First-principles data

Compound & Space group & Functional & Average imaginary part of the interband relative permittivity (800–2500 nm) \\
\hline
AuCu2Pt & Cmmm, no. 65 & r2SCAN & 28 \\